First-principles data

Q: What does HSEsol give for K2CuAuCl6 [C2/m]?
A: The volume of the conventional unit cell is 531.4 Å³, the number of formula units Z is 2 and the volume per atom is 26.57 Å³.